Calculated properties

Y2CTe (R-3m) by r2SCAN+rVV10 -> volume of the unit cell (hexagonal axes, 12 atoms) 266.9 Å³
trigonal K2Sb2Al2O7 (P-3m1, No. 164) by PBE+D3 -> cell volume 232.1 Å³, number of formula units Z 1, volume per atom 17.86 Å³
HgZn2SeTe2 (P3m1) by PET-OMAD-S (machine-learned potential) -> volume of the conventional unit cell 169.2 Å³, number of atoms in the cell 6
PdSb2 (Pa-3) by DFT (PBE) -> volume of the conventional unit cell (12 atoms) 282.6 Å³
tetragonal FeCuSrB2 (I-4m2, No. 119) by HISS (remark: doubtful) -> volume of the unit cell (Z = 2) 152.0 Å³, volume per atom 15.20 Å³
monoclinic GaInCs6Sb4 (P2_1/m, No. 11) by r2SCAN meta-GGA -> volume of the unit cell 1208 Å³, number of formula units Z 2, volume per atom 50.34 Å³
monoclinic AuCuTlRbI4 (C2, No. 5) by rev-vdW-DF2 -> conventional cell volume 621.4 Å³, number of formula units Z 2
rhombohedral InTiBr6 (R-3, No. 148) by HSE06 hybrid DFT -> conventional cell volume (hexagonal axes) 706.3 Å³, number of atoms in the cell 24
cubic AuMgSb (F-43m, No. 216) by r2SCAN+rVV10 -> unit cell volume (12 atoms) 268.6 Å³, volume per atom 22.38 Å³
monoclinic PdCuSe2 (C2/m, No. 12) by r2SCAN+rVV10 -> cell volume V 311.5 Å³, number of formula units Z 4
Ga5P2As3 (R3m) by r2SCAN meta-GGA -> volume of the unit cell (hexagonal axes, 30 atoms) 651.5 Å³
Cs2ZnSnTe3Se (Cm) by PET-OMat-S (machine-learned potential) -> conventional cell volume (16 atoms) 625.3 Å³
MAX-phase AlCr2C by PBE0 -> volume of the conventional unit cell (Z = 2) 91.92 Å³
hexagonal WHfSi (P-62m, No. 189) by r2SCAN meta-GGA -> volume of the unit cell (Z = 3) 147.4 Å³, volume per atom 16.38 Å³
PdScTe3 (C2/m) by r2SCAN+rVV10 -> unit cell volume (20 atoms) 553.2 Å³, volume per atom 27.66 Å³
gamma-CuI (F-43m, No. 216) by PET-OMAD-S (machine-learned potential) -> unit cell volume 211.3 Å³, number of formula units Z 4
monoclinic Al2NiS4 (C2/m, No. 12) by r2SCAN+rVV10 -> unit cell volume 270.9 Å³, number of formula units Z 2
rhombohedral Al6Cu (R-3, No. 148) by PET-MAD-S 1.6 (machine-learned potential) -> conventional cell volume (hexagonal axes) 317.2 Å³, number of atoms in the cell 21
rhombohedral Bi2Pb3Se6 (R-3m, No. 166) by GFN1-xTB (tight binding) -> unit-cell volume (hexagonal axes, 33 atoms) 855.6 Å³
rhombohedral Au6PdBa2Si (R-3m, No. 166) by DFT (PBEsol) -> unit cell volume (hexagonal axes, Z = 3) 701.9 Å³
monoclinic MnBa2P2O8 (C2/m, No. 12) by CHGNet 0.3.0 (machine-learned potential) -> unit-cell volume (26 atoms) 444.9 Å³
rhombohedral VGe2Sb (R3m, No. 160) by DFT (PBE) -> unit cell volume (hexagonal axes) 248.9 Å³, number of atoms in the cell 12, volume per atom 20.74 Å³
monoclinic PbSi2N4 (Cc, No. 9) by GFN1-xTB (tight binding) -> volume of the conventional unit cell (Z = 4) 346.3 Å³, volume per atom 12.37 Å³
orthorhombic Ga2FeMn (Pmmn, No. 59) by r2SCAN meta-GGA -> unit cell volume (Z = 2) 107.5 Å³
monoclinic ScKGeS4 (P2_1/m, No. 11) by r2SCAN+rVV10 -> volume of the unit cell 331.0 Å³, number of formula units Z 2
orthorhombic Al2InN2Sb (Imm2, No. 44) by DFT (PBEsol) -> unit-cell volume (Z = 2) 198.2 Å³, volume per atom 16.52 Å³
monoclinic TiCl4 (P2/c, No. 13) by PET-OMAD-S+D3(BJ) (machine-learned potential) -> unit cell volume 230.0 Å³, number of atoms in the cell 10, volume per atom 23.00 Å³
cubic Pd3LiH4 (Pm-3m, No. 221) by DFT (PBEsol) -> conventional cell volume 64.48 Å³, number of formula units Z 1
tetragonal TiZrMg2 (P4mm, No. 99) by r2SCAN meta-GGA -> unit cell volume (4 atoms) 85.32 Å³
orthorhombic PdLaCa (Cmcm, No. 63) by HSE06 hybrid DFT -> cell volume V 386.1 Å³, number of atoms in the cell 12, volume per atom 32.17 Å³
monoclinic AuPd2Ba6 (C2/m, No. 12) by r2SCAN+rVV10 -> volume of the unit cell (Z = 2) 815.0 Å³
tetragonal CuO (P4_2/mmc, No. 131) by r2SCAN meta-GGA -> unit-cell volume 42.94 Å³, number of formula units Z 2